DFT results

When hexagonal Nb4GeC2P (P-6m2) is calculated with r²SCAN, the plasma frequency is 4.35 eV, the rms band velocity at the Fermi level is 5.38 ×10⁵ m/s, the λ × ρ0 is 14.9 ×10⁻¹⁶ Ω m², the lowest plasma frequency ωp is 4.19 eV, the ωp,max is 4.64 eV and the ρλ product along the best axis is 12.6 ×10⁻¹⁶ Ω m².